Q: What does HSEsol give for Mo1 Ni1 Pt1 Ta1 [Pmmm]?
A: The theoretical band gap is 0.0 eV.

Task: estimate the r2SCAN result for Cu1 La2 S5 Ti1 [Cmc2_1].
Answer: isochoric specific heat at 298 K 0.376 J/(g K)